First-principles data

We ran LDA on MoVP2Br2 in P-6m2 and found that its volume of the unit cell is 120.2 Å³ and its number of formula units Z is 1. When TiAgAu2Sn2 in No. 122 is calculated with r2SCAN, the unit cell volume is 517.7 Å³ and the number of formula units Z is 4.